VMo4GeSi2 (space group I4/mcm) was studied in r2SCAN, where its unit cell volume equals 454.7 Å³, its number of atoms in the cell equals 32 and its volume per atom equals 14.21 Å³.